Ga5AlN4As2 [P3m1]
functional: r2SCAN meta-GGA
unit-cell volume: 176.1 Å³
number of atoms in the cell: 12

monoclinic O8P2SrTi [C2/m, No. 12]
functional: DFT (PBEsol)
cell volume V (24 atoms): 310.0 Å³

tetragonal Cd3Te4Zn [I-42m, No. 121]
functional: DFT (PBEsol)
volume of the conventional unit cell: 519.5 Å³
number of formula units Z: 2

orthorhombic As4Y3Zr [Cmmm, No. 65]
functional: r2SCAN meta-GGA
unit cell volume: 373.6 Å³
number of formula units Z: 2
volume per atom: 23.35 Å³

orthorhombic PtSn4 [Ccce, No. 68]
functional: rSCAN
cell volume V (Z = 4): 477.3 Å³

monoclinic Ac2Te6Tl3Y [C2/m, No. 12]
functional: r²SCAN+rVV10
volume of the conventional unit cell: 908.2 Å³
number of atoms in the cell: 24

tetragonal C6TiW3Zr2 [P4mm, No. 99]
functional: r2SCAN meta-GGA
conventional cell volume (Z = 1): 133.9 Å³
volume per atom: 11.16 Å³

γ-Cu3Sn [Fm-3m]
functional: AM05
unit cell volume: 221.8 Å³
number of formula units Z: 4

tetragonal HfPd2Pt [P4/mmm, No. 123]
functional: vdW-DF2
volume of the conventional unit cell: 70.20 Å³
number of atoms in the cell: 4

monoclinic GeLi2PbTe4 [Cm, No. 8]
functional: r²SCAN+rVV10
unit cell volume: 481.0 Å³
number of formula units Z: 2

orthorhombic SnV4W [Cmmm, No. 65]
functional: r2SCAN meta-GGA
volume of the unit cell: 180.0 Å³
number of formula units Z: 2
volume per atom: 15.00 Å³

rhombohedral NaORb [R-3m, No. 166]
functional: TPSS
remark: doubtful: it relaxed to a cell whose proportions differ from the given one's by over 8%
unit cell volume (hexagonal axes): 441.4 Å³
number of atoms in the cell: 18

Ru3NiSi8 [Pmmm]
functional: MACE-MPA-0 (machine-learned potential)
remark: doubtful: it relaxed to a cell whose proportions differ from the given one's by over 8%
cell volume V: 174.5 Å³
number of formula units Z: 1

orthorhombic CoNi2PdSi8 [Pmm2, No. 25]
functional: r2SCAN meta-GGA
volume of the conventional unit cell (Z = 1): 161.7 Å³

monoclinic Ca3MgMo4O16 [C2, No. 5]
functional: DFT (PBEsol)
volume of the conventional unit cell (48 atoms): 586.1 Å³

orthorhombic Si2Zr [Fddd, No. 70]
functional: PET-OMat-S (machine-learned potential)
cell volume (Z = 8): 401.9 Å³